First-principles data

| Formula | Symmetry | Theory | Remark | Bulk over shear modulus | Longitudinal sound speed [km/s] | Transverse sound speed [km/s] | Mean sound speed [km/s] | Debye temperature [K] | Minimum lattice thermal conductivity [W/(m K)] |
|---|---|---|---|---|---|---|---|---|---|
| Ni2MnS6 | C2/m | r²SCAN+rVV10 | - | 1.81 | 4.38 | 2.47 | 2.75 | 315 | 0.77 |
| Ca2La3Bi3 | P63/mcm | r²SCAN+rVV10 | metallic, and in good metals electrons carry most of the heat | 1.82 | 3.40 | 1.92 | 2.13 | 198 | 0.39 |